First-principles data

crystal & theory & remark & result \\
\hline
monolayer GeH stacked on monolayer antimonene & HSE06 with r2SCAN's spin-orbit shift & - & computed lower sheet's gap 1.47 eV; computed upper sheet's gap 1.95 eV \\
SnSe2 on GeS & HSE06 with r2SCAN's spin-orbit shift & - & computed lower sheet's gap 2.38 eV; computed upper sheet's gap 1.45 eV \\
monolayer BiTeCl stacked on monolayer SnS2 & HSE06 with r2SCAN's spin-orbit shift & - & computed lower sheet's gap 2.46 eV \\
Ca(OH)2 on GaSe & HSE06 with r2SCAN's spin-orbit shift & - & computed lower sheet's gap 2.98 eV; computed upper sheet's gap 5.13 eV \\
monolayer ZrSe2 stacked on monolayer In2Se3-oct & HSE06 with r2SCAN's spin-orbit shift & - & computed lower sheet's gap 1.504 eV; computed upper sheet's gap 1.075 eV \\
monolayer SiH stacked on monolayer PdSe2 & HSE06 with r2SCAN's spin-orbit shift & - & computed lower sheet's gap 2.252 eV; computed upper sheet's gap 2.907 eV \\
monolayer MoxW1−xTe2 (x = 0.75) stacked on monolayer HfS2 & HSE06 with r2SCAN's spin-orbit shift & unreliable, as it has next to no gap & computed lower sheet's gap 2.01 eV; computed upper sheet's gap 1.33 eV \\